Simulation summary

Within optB88-vdW, CaIrGaAl (R3m) is found to have a cell volume V (hexagonal axes, 12 atoms) of 251.3 Å³.